Calculated properties

compound	symmetry	system	theory	remark	result
K2Cr4O13	Pc	-	DFT-r2SCAN	-	K/μ 1.92; longitudinal sound velocity 3.17 km s⁻¹; vt 1.76 km s⁻¹; mean acoustic wave velocity 1.96 km s⁻¹; Debye temperature 232 K; minimum lattice thermal conductivity 0.59 W/(m K)
Sr2CoUO6	P21/c	-	r2SCAN+U	-	bulk modulus B0 127 GPa
MnCrF4	P21/c	-	r2SCAN+U	-	bulk modulus B0 83 GPa
(010) NaCuZr2F11 surface	P-1	outermost layer a half-occupied layer of CuF2, subsurface F	DFT-r2SCAN	-	mean tensile surface stress (τ11 + τ22)/2 0.2 N/m
NdB6	Pm-3m	-	DFT-r2SCAN	-	avg. Im ε_inter for λ from 800 to 2500 nm 1.7
NaSi	C2/c	positive charge carriers (holes)	HSE06 with spin–orbit coupling	-	S (300 K, doping 1e+18 cm⁻³) 593 μV K⁻¹; S (300 K, doping 1e+19 cm⁻³) 394 μV K⁻¹; S (300 K, doping 1e+20 cm⁻³) 198 μV K⁻¹; S (300 K, doping 1e+21 cm⁻³) 59 μV K⁻¹
CsO2Cl	Cmcm	+3% biaxial strain parallel to (100), zero out-of-plane strain	r2SCAN0	-	calculated direct gap Eg,dir 5.409 eV
(102) CsK8Br surface	I4/mmm	-	r2SCAN+rVV10	perhaps lowered by a distortion	surface energy γ 0.16 J/m²
crystalline Hf3TaC4 gate on a-ZrO2	-	-	r2SCAN with HSE06 band edges	a learned potential made the glass; doubtful	hole barrier height 3.793 eV
Y6Si2PSe3	C2/m	-	DFT-r2SCAN	-	stiffness coefficient c11 166 GPa; stiffness coefficient c12 28.2 GPa; stiffness coefficient c13 31.4 GPa; stiffness coefficient c22 142 GPa; stiffness coefficient c23 59.8 GPa; stiffness coefficient c33 138 GPa
MnTiCl6	R-3	-	DFT-r2SCAN	doubtful	orientationally averaged effective hole mass (harmonic average) 1.051 m_e
Sb2Te2S	R-3m	Sn_Sb defect, at the chemical potential limit most favorable to the defect	r2SCAN+rVV10 with HSE06 band edges	-	ΔEf(q = 0) with the Fermi energy at the VBM 0.39 eV; ΔEf(q = -1) with the Fermi energy at the VBM 0.39 eV